Computed values

Task: estimate the r²SCAN result for the Ni<sub>3</sub>Sn<sub>4</sub> intermetallic.
Answer: volume change on forming from the elements -12.5 %, heat of formation -165.2 kJ/mol and energy above competing phases -7.7 kJ/mol

Q: What does r²SCAN give for Au<sub>5</sub>Sn with 4 of 20 Au atoms replaced by Cu?
A: The volume change on forming from the elements is -3.98 %, the heat of formation is -0.0268 eV/atom and the energy above competing phases is 0.0559 eV/atom.

Q: What does r²SCAN give for Au<sub>5</sub>Zn<sub>8</sub> with 3 of 16 Zn atoms replaced by Ga (remark: it fails the test of stability)?
A: The volume change on forming from the elements is -1.26 %, the heat of formation is -0.1575 eV/atom and the energy above competing phases is 0.0495 eV/atom.

Task: estimate the r²SCAN result for the PtSb<sub>2</sub> intermetallic.
Answer: volume change on forming from the elements -12.38 %, heat of formation -153.51 kJ/mol, energy above competing phases -70.71 kJ/mol, Young's modulus 174.700 GPa, bulk modulus 117.3 GPa and shear modulus 69.8 GPa

Task: estimate the r²SCAN result for Pd2Al3 with Bi on 1 of 12 Al sites (remark: it fails the test of stability).
Answer: volume change on forming from the elements 0.08 %, heat of formation -0.7088 eV/atom and energy above competing phases 0.0853 eV/atom

Task: estimate the r²SCAN result for the Cu<sub>9</sub>Ga<sub>4</sub> intermetallic.
Answer: volume change on forming from the elements -9.95 %, heat of formation -147 kJ/mol, energy above competing phases -103 kJ/mol, Young's modulus 185 GPa, bulk modulus 143 GPa and shear modulus 72 GPa

Task: estimate the r²SCAN result for co-substituted Cu<sub>5</sub>Sn<sub>4</sub> (Ni on 6/15 Cu sites, Pb on 2/12 Sn sites).
Answer: volume change on forming from the elements -8.84 %, heat of formation -0.112 eV/atom and energy above competing phases 0.025 eV/atom

Q: What does r²SCAN give for CuGa2 with Au on 1 of 7 Cu sites and Pb on 3 of 14 Ga sites (remark: it fails the test of stability)?
A: The volume change on forming from the elements is -1.85 %, the heat of formation is 0.00253 eV/atom and the energy above competing phases is 0.095 eV/atom.

Q: What does r²SCAN give for CoGa3?
A: The volume change on forming from the elements is -10.4 %, the heat of formation is -75.2 kJ/mol and the energy above competing phases is -39.6 kJ/mol.

Task: estimate the r²SCAN result for co-substituted AuIn<sub>2</sub> (Ag on 2/7 Au sites, Al on 3/14 In sites).
Answer: volume change on forming from the elements 2.69 %, heat of formation -0.2336 eV/atom and energy above competing phases 0.0385 eV/atom

Task: estimate the r²SCAN result for co-substituted Cu<sub>3</sub>Sn (Ni on 6/30 Cu sites, Pb on 1/10 Sn sites).
Answer: volume change on forming from the elements -10.5 %, heat of formation -0.0187 eV/atom and energy above competing phases 0.070 eV/atom

Q: What does r²SCAN give for AgIn<sub>2</sub> with 2 of 8 Ag atoms replaced by Au?
A: The volume change on forming from the elements is -4.12 %, the heat of formation is -0.0858 eV/atom and the energy above competing phases is 0.0250 eV/atom.

Q: What does r²SCAN give for Ni<sub>3</sub>Sn<sub>2</sub> with 6 of 12 Ni atoms replaced by Au (remark: it fails the test of stability)?
A: The volume change on forming from the elements is -8.22 %, the heat of formation is -0.143 eV/atom and the energy above competing phases is 0.067 eV/atom.

Task: estimate the r²SCAN result for co-substituted AuZn (Pt on 5/10 Au sites, In on 1/10 Zn sites) (remark: it fails the test of stability).
Answer: volume change on forming from the elements -4.29 %, heat of formation -0.393 eV/atom and energy above competing phases 0.038 eV/atom

Task: estimate the r²SCAN result for co-substituted Cu<sub>9</sub>Al<sub>4</sub> (Ag on 18/36 Cu sites, Zn on 5/16 Al sites).
Answer: volume change on forming from the elements -1.98 %, heat of formation -0.0853 eV/atom and energy above competing phases 0.051 eV/atom

Q: What does r²SCAN give for Ag9In4 with Cu on 7 of 36 Ag sites and Al on 3 of 16 In sites?
A: The volume change on forming from the elements is -6.19 %, the heat of formation is -0.0534 eV/atom and the energy above competing phases is 0.035 eV/atom.

Task: estimate the r²SCAN result for Cu<sub>4</sub>Al with 6 of 16 Cu atoms replaced by Au.
Answer: volume change on forming from the elements -1.87 %, heat of formation -0.1978 eV/atom and energy above competing phases -0.0070 eV/atom

Task: estimate the r²SCAN result for the Ni<sub>3</sub>Ga<sub>7</sub> intermetallic.
Answer: volume change on forming from the elements -11.95 %, heat of formation -296.2 kJ/mol, energy above competing phases 12.9 kJ/mol, Young's modulus 182.100 GPa, bulk modulus 118.7 GPa and shear modulus 73.2 GPa

Task: estimate the r²SCAN result for co-substituted Ni<sub>3</sub>Sn (Au on 4/18 Ni sites, In on 2/6 Sn sites) (remark: it fails the test of stability).
Answer: volume change on forming from the elements -12.67 %, heat of formation -0.0882 eV/atom and energy above competing phases 0.0688 eV/atom

Task: estimate the r²SCAN result for co-substituted Au<sub>3</sub>In (Ni on 7/18 Au sites, Bi on 1/6 In sites) (remark: it fails the test of stability).
Answer: volume change on forming from the elements -9.20 %, heat of formation -0.0362 eV/atom and energy above competing phases 0.081 eV/atom

Q: What does r²SCAN give for co-substituted Ni<sub>3</sub>Ga<sub>7</sub> (Pd on 1/6 Ni sites, In on 4/14 Ga sites) (remark: it fails the test of stability)?
A: The volume change on forming from the elements is -10.62 %, the heat of formation is -0.2763 eV/atom and the energy above competing phases is 0.0681 eV/atom.

Q: What does r²SCAN give for AuPb<sub>3</sub> with 10 of 24 Pb atoms replaced by Al (remark: it fails the test of stability)?
A: The volume change on forming from the elements is 4.77 %, the heat of formation is -0.0872 eV/atom and the energy above competing phases is 0.17 eV/atom.

Task: estimate the r²SCAN result for Au7In3 with Ga on 9 of 18 In sites (remark: it fails the test of stability).
Answer: volume change on forming from the elements -3.47 %, heat of formation -0.136 eV/atom and energy above competing phases 0.016 eV/atom

Task: estimate the r²SCAN result for co-substituted Cu<sub>3</sub>Sn (Fe on 9/30 Cu sites, Al on 2/10 Sn sites).
Answer: volume change on forming from the elements -8.43 %, heat of formation 0.00115 eV/atom and energy above competing phases 0.062 eV/atom